Computed values

Task: estimate the TASK result for the (010) surface of PbSnSTe (P21/m) (6.5 Å film).
Answer: calculated band gap 1.0 eV

Task: estimate the r²SCAN result for Ca2Mg(BO3)2 (C2/m).
Answer: elastic constant (C44) 9.5 GPa, elastic constant (C55) 66.1 GPa, elastic constant (C66) 70.8 GPa, elastic constant (C15) 26.9 GPa, elastic constant (C25) -4.9 GPa and elastic constant (C35) 1.1 GPa

Task: estimate the r²SCAN result for the (0001) surface of Mg2ScCr3S8 (R-3m) (ending in half a plane of Sc over Mg).
Answer: surface energy 1.0 J/m2

Q: What does LDA give for Co2CuAl4 (C2/m)?
A: The magnetic moment is 0.2 μB/atom.

Task: estimate the r²SCAN+SOC result for Mg3MnS4 (P-43m).
Answer: magnetic anisotropy constant 0.025 MJ/m³ and magnetic anisotropy energy 0.028 meV per magnetic atom

Task: estimate the r²SCAN+rVV10 result for C6H3Li2N3O7 (P2_1).
Answer: energy above hull 351 meV/atom, cohesive energy 5.07 eV/atom and density 1.89 g/cm³

Q: What does r²SCAN give for the (110) facet of Na2NbO2(AsO4) (C2/c) (terminated by 2 O over Na, from the bulk band edges)?
A: The surface electron affinity is 3.6 eV.

Task: estimate the r²SCAN shifted to the HSE06 gap result for RbLi6BiO6 (R-3m).
Answer: onset of direct absorption at 1 per μm 3.72 eV, calculated onset above band gap 0.48 eV, onset of direct absorption at 10 per μm 4.08 eV, direct absorption at 589 nm 0.00 per μm and efficiency of an ideal solar cell 0.5 μm thick by direct absorption 0.4 %

Q: What does r²SCAN give for LiNaO (P4/nmm)?
A: The formation energy is -1.4 eV/atom.

Q: What does BEEF-vdW give for a neutral Bi vacancy in Rh6B2Sn3Bi2 (P-62m) (26-atom cell, from the pure elements) (remark: doubtful: it includes the strain energy of another functional's geometry)?
A: The formation energy is 1.5 eV.

Q: What does SevenNet-0 (machine-learned potential) give for NiPdAuZn3 (I4/mmm) (remark: doubtful: it relaxed to a cell whose proportions differ from the given one's by over 8%)?
A: The bulk modulus is 132 GPa.

Task: estimate the r²SCAN result for Cd3ZnTe4 (I-42m).
Answer: band edge's slope at 300 K (conduction edge at a fixed lattice) -0.13 meV/K, band edge's zero point shift (conduction edge at a fixed lattice) -14 meV and band edge's shift at 300 K (conduction edge at a fixed lattice) -47 meV

Task: estimate the r²SCAN result for SnGe5SeTe5 (Cm) (+1.5% uniaxial strain along [001]).
Answer: longest distance from Sn to its first shell of neighbours 3.392 Å and mean transverse strain -0.551 %

Q: What does r²SCAN+rVV10 give for RhNb2O7 (P4_2/mnm) (remark: the magnetic order is undecided)?
A: The largest atomic moment is 0.47 μB, the magnetisation is 0.10 T, the size of the spin polarisation at Fermi level is 82 % and the lead of parallel spins over the best other order is 0.0 meV per magnetic atom.

Q: What does r²SCAN give for Sc4TeSe3 (Pmmm)?
A: The mean Bader charge (Sc) is 1.55 e, the mean Bader charge (Te) is -1.43 e and the mean Bader charge (Se) is -1.59 e.

Q: What does r²SCAN give for MgZn2O3 (Imm2)?
A: The formation energy is -2.1 eV/atom.